crystal  theory  remark  result
glassy SiO₂/WO₃/Al₂O₃-doped SnO₂ (10.5 mol% SiO₂, 7.3 mol% WO₃ and 4.7 mol% Al₂O₃)  r2SCAN with HSE06's shift  a learned potential made the glass  calculated E_Tauc 2.967 eV; index of refraction (n) for 633 nm light 1.962
glassy SiO₂-P₂O₅-B₂O₃-ZrO₂ (13.7 mol% P₂O₅, 13.7 mol% ZrO₂ and 10.6 mol% B₂O₃, balance SiO₂)  r2SCAN with HSE06's shift  a learned potential made the glass  calculated E_Tauc 6.006 eV; index of refraction (n) for 633 nm light 1.558
glassy Te₅₃Si₄₇  r2SCAN with HSE06's shift  a learned potential made the glass; this method failed a lab check: Tauc gap, between like materials  calculated E_Tauc 1.186 eV
glassy Te₄₀Sb₃₂Ga₂₈  r2SCAN with HSE06's shift  a learned potential made the glass; this method failed a lab check: Tauc gap, between like materials  calculated E_Tauc 0.624 eV
glassy Y₂O₃-ZrO₂ (38.9 mol% Y₂O₃, balance ZrO₂)  r2SCAN with HSE06's shift  a learned potential made the glass  calculated E_Tauc 5.227 eV; index of refraction (n) for 633 nm light 2.071
amorphous Sb41Te59  r2SCAN with HSE06's shift  a learned potential made the glass; this method failed a lab check: Tauc gap, between like materials  calculated E_Tauc 0.662 eV
amorphous Ge32Sb27Te24Se17  r2SCAN with HSE06's shift  a learned potential made the glass; this method failed a lab check: Tauc gap, between like materials  calculated E_Tauc 0.525 eV
amorphous Nb59Ti18Ba13Si10 oxide  r2SCAN with HSE06's shift  a learned potential made the glass  calculated E_Tauc 4.242 eV; index of refraction (n) for 633 nm light 2.098